Simulation summary

crystal & symmetry & method & excess energy of the non-polar reference phase over the polar crystal [meV/atom] \\
\hline
mercury(I) tellurite & Pma2, #28 & r²SCAN+rVV10 & 16.7 \\
CoAsO$_{4}$ & I4$_{1}$md, #109 & r²SCAN+U & 552 \\